| Formula | Symmetry | Theory | Calculated least direct gap [eV] | Calculated band gap with spin-orbit coupling [eV] |
|---|---|---|---|---|
| orthorhombic FeFr₂S₂ | #72 | DFT-HSE06 | 2.43 | 2.30 |